Computed values

| compound | symmetry | system | theory | remark | deepest defect level from the nearest band edge (HSE06) [eV] | HSE06 dopant donor ionization energy EC − ED [eV] |
|---|---|---|---|---|---|---|
| Cl2 Cs4 Se1 | I4₁/amd | barium dopant on a cesium site (Ba_Cs) | a hydrogen-like model (on r2SCAN+rVV10's band mass) | a hydrogen-like estimate | 0.16 | 0.16 |